Calculated properties

According to DFT-PBEsol, tetragonal ordered Cd$_{0.5}$Zn$_{0.5}$PbSb$_2$ in I-4, #82 has a volume of the unit cell (16 atoms) of 544.8 Å³.

According to DFT-r2SCAN, orthorhombic Ge$_2$O$_7$PdSr$_2$ in Cmcm, #63 has a volume of the unit cell (Z = 4) of 759.4 Å³.

According to PBEsol+D3(BJ), tetragonal ordered Cs$_{0.5}$Rb$_{0.5}$H in P4/mmm, #123 has a volume of the unit cell (4 atoms) of 90.93 Å³.

According to r2SCAN+rVV10, AlBiPtSe4 in P21/m has a volume of the unit cell (14 atoms) of 351.4 Å³.

At the r2SCAN+U level, SrFeTi(PO4)3 in R3c shows a volume of the unit cell (hexagonal axes) of 1419 Å³, a number of formula units Z of 6 and a volume per atom of 13.14 Å³.

At the SevenNet-0 (machine-learned potential) level, tetragonal LaRhSi in P4/nmm, #129 shows a volume of the unit cell (Z = 2) of 127.1 Å³.

At the PBEsol, at 300 K with vibrations, on the crystal relaxed again in that level, fcc Ca in Fm-3m shows a volume of the unit cell (4 atoms) of 165.5 Å³.

At the mBEEF level, trigonal C$_2$TiV$_3$ in P3m1, #156 shows a volume of the unit cell of 66.88 Å³ and a number of atoms in the cell of 6.

According to PET-MAD-S 1.6 (machine-learned potential), trigonal Al$_2$In$_2$NP$_3$ in P3m1, #156 has a volume of the unit cell of 163.3 Å³ and a number of formula units Z of 1.

At the DFT-PBEsol level, orthorhombic MgSSeZn in Pmm2, #25 shows a volume of the unit cell of 89.93 Å³, a number of formula units Z of 1 and a volume per atom of 22.48 Å³.

According to GFN1-xTB (tight binding), orthorhombic CSi$_7$ in Amm2, #38 has a volume of the unit cell (Z = 2) of 305.3 Å³.

According to PBE+U, tetragonal ErKMnO$_4$ in P4/nmm, #129 has a volume of the unit cell (14 atoms) of 183.0 Å³ and a volume per atom of 13.07 Å³.

According to PBE0, trigonal barium nickel tantalate in P-3m1, #164 has a volume of the unit cell (15 atoms) of 202.9 Å³.

According to MACE-MPA-0 (machine-learned potential), Mo2RuNi in Cmmm has a volume of the unit cell (8 atoms) of 112.3 Å³.

According to DFT-PBE, AlC$_3$Mo$_2$Ti$_2$ MAX phase has a volume of the unit cell of 186.9 Å³ and a number of formula units Z of 2.

According to rev-vdW-DF2, HfClF3 in Cmcm has a volume of the unit cell of 348.8 Å³ and a number of formula units Z of 4.

At the Stillinger-Weber (force field) level, monoclinic Hg$_2$STe in Cm, #8 shows a volume of the unit cell of 696.8 Å³ and a number of formula units Z of 6.

According to MS-PBEl, cubic GaNiTa in F-43m, #216 has a volume of the unit cell of 183.8 Å³, a number of formula units Z of 4 and a volume per atom of 15.31 Å³.

According to r2SCAN+rVV10, cubic AgCs$_2$CuF$_6$ in Fm-3m, #225 has a volume of the unit cell of 638.0 Å³ and a number of formula units Z of 4.

At the DFT-r2SCAN level, hexagonal BCo$_3$Fe$_3$Ga$_2$ in P-62m, #189 shows a volume of the unit cell of 101.4 Å³ and a number of formula units Z of 1.

According to PBEsol+D3(BJ)-ATM, cubic CsF$_3$V in Pm-3m, #221 has a volume of the unit cell of 73.57 Å³ and a number of formula units Z of 1.

According to r2SCAN+U, tetragonal ClCrO$_3$Sr$_2$ in P4/nmm, #129 has a volume of the unit cell (Z = 2) of 218.5 Å³.

At the r2SCAN+rVV10 level, rhombohedral Ca$_3$Sb$_3$Sc in R3c, #161 shows a volume of the unit cell (hexagonal axes) of 1181 Å³, a number of atoms in the cell of 42 and a volume per atom of 28.13 Å³.

According to DFT-r2SCAN, tetragonal C2AS in P-42$_1$m, #113 has a volume of the unit cell (Z = 2) of 296.2 Å³.